{"compound": "monoclinic Cd3Zn2S5", "space_group": "Cm, monoclinic", "method": "PET-OMat-S (machine-learned potential)", "unit-cell volume [Å³]": 471.8, "number of atoms in the cell": 20}
{"compound": "orthorhombic MoNi5", "space_group": "Cmmm, orthorhombic", "method": "HSE", "volume of the unit cell [Å³]": 133.8, "number of atoms in the cell": 12}
{"compound": "rhombohedral TlErZnS3", "space_group": "R-3m, rhombohedral", "method": "r2SCAN+rVV10", "cell volume V (hexagonal axes, Z = 6) [Å³]": 838.4}
{"compound": "tetragonal NaLiZn3Ge3P4S4", "space_group": "P-4, tetragonal", "method": "HSE", "unit cell volume (Z = 1) [Å³]": 336.3, "volume per atom [Å³]": 21.02}
{"compound": "monoclinic MgCd2C3N6", "space_group": "C2/m, monoclinic", "method": "SevenNet-0 (machine-learned potential)", "volume of the conventional unit cell [Å³]": 306.5, "number of formula units Z": 2}
{"compound": "LuMoO4", "space_group": "P-1", "method": "r2SCAN+rVV10", "cell volume V (12 atoms) [Å³]": 148.7}
{"compound": "monoclinic Ba6PtIn2", "space_group": "P2_1/c, monoclinic", "method": "r²SCAN", "unit-cell volume (18 atoms) [Å³]": 858.6}
{"compound": "monoclinic Y2Cr2CSi2", "space_group": "C2/m, monoclinic", "method": "r²SCAN", "volume of the unit cell [Å³]": 222.6, "number of atoms in the cell": 14}
{"compound": "hexagonal Hf5CuBi3", "space_group": "P6_3/mcm, hexagonal", "method": "r²SCAN", "unit-cell volume [Å³]": 381.2, "number of formula units Z": 2}
{"compound": "rhombohedral Nb6C3N", "space_group": "R3, rhombohedral", "method": "PET-MAD-S 1.6 (machine-learned potential)", "cell volume (hexagonal axes) [Å³]": 386.3, "number of atoms in the cell": 30}
{"compound": "monoclinic Cs9(CN)2I7", "space_group": "C2/m, monoclinic", "method": "r²SCAN", "unit cell volume (40 atoms) [Å³]": 1689, "volume per atom [Å³]": 42.22}
{"compound": "orthorhombic Na2Ga2GeS6", "space_group": "Fdd2, orthorhombic", "method": "r²SCAN", "cell volume (Z = 8) [Å³]": 2098, "volume per atom [Å³]": 23.84}